We ran r2SCAN+rVV10 on C4H4Li2O6 (space group Cc) (at 300 K) and found that its 90% thermal conductivity accumulation frequency at 100 nm grain size is 149 cm⁻¹. When the F-P pair (F_{i}–P_{C}) in 4H-silicon carbide is calculated with HSE06, the pair binding energy (energy released on pairing) for EF at midgap is 0.69 eV, the pair binding energy (energy released on pairing) for EF at the CBM is 0.69 eV and the pair binding energy (energy released on pairing) for neutral pair from neutral constituents is 3.83 eV.